Computed values

## MgInAlTe4 (space group I-4, tetragonal)
PET-OMat-S (machine-learned potential) results
unit cell volume: 489.5 Å³
number of formula units Z: 2
volume per atom: 34.97 Å³

## Co2VSe3 (space group P2_1/m, monoclinic)
r2SCAN+rVV10 results
unit cell volume: 232.1 Å³
number of atoms in the cell: 12
volume per atom: 19.34 Å³

## Th5Sn3 (space group P63/mcm)
r2SCAN results
unit cell volume (16 atoms): 501.4 Å³
volume per atom: 31.34 Å³

## NiPt5Zn4 (space group P4/mmm, tetragonal)
HSE06 results
remark: doubtful
unit cell volume (Z = 1): 141.5 Å³

## rhombohedral GaLaO3
PBE results
unit cell volume (hexagonal axes, Z = 6): 365.7 Å³

## BaPdBiO6 (space group P312, trigonal)
PBEsol results
unit cell volume (Z = 1): 144.4 Å³

## CSiGe2 (space group Pmm2, orthorhombic)
PET-OMat-S (machine-learned potential) results
remark: doubtful: it relaxed to a cell whose proportions differ from the given one's by over 8%
unit cell volume (4 atoms): 65.39 Å³

## LiAcS2 (space group R-3m)
r2SCAN+rVV10 results
unit cell volume (hexagonal axes): 296.0 Å³
number of atoms in the cell: 12

## Fe2SiO3Se (space group Pbam, orthorhombic)
r2SCAN+rVV10 results
unit cell volume (28 atoms): 443.2 Å³

## TiVCSi (space group R3m, rhombohedral)
PBEsol results
unit cell volume (hexagonal axes): 143.7 Å³
number of atoms in the cell: 12

## Pb2BiTaO6 (space group P4/mmm, tetragonal)
LDA results
unit cell volume (10 atoms): 146.4 Å³

## CsRbCl2 (space group Fm-3m, cubic)
r2SCAN+rVV10 results
unit cell volume: 510.9 Å³
number of atoms in the cell: 16
volume per atom: 31.93 Å³

## Fe3NiN4 (space group P-43m, cubic)
r2SCAN results
unit cell volume: 75.52 Å³
number of formula units Z: 1

## TiFe2Ni (space group F-43m, cubic)
r2SCAN results
unit cell volume (16 atoms): 199.0 Å³

## YPd2Al (space group P6_3/mmc, hexagonal)
PBEsol results
unit cell volume (8 atoms): 146.1 Å³

## SrCaCu4Ge2 (space group P-6m2, hexagonal)
r2SCAN results
unit cell volume: 154.9 Å³
number of formula units Z: 1